At the r2SCAN meta-GGA level, BaO3 (Aea2) (at 300 K) shows a lattice thermal conductivity within one 100 nm grain (a) of 1.5 W/(m K), a lattice thermal conductivity within one 100 nm grain (b) of 1.9 W/(m K) and a lattice thermal conductivity within one 100 nm grain (c) of 1.3 W/(m K).

According to r2SCAN+U, 8H-BaMnO3 (P63/mmc) (at 300 K) has a lattice thermal conductivity within one 100 nm grain (a) of 2.7 W/(m K), a lattice thermal conductivity within one 100 nm grain (b) of 2.7 W/(m K) and a lattice thermal conductivity within one 100 nm grain (c) of 3.9 W/(m K).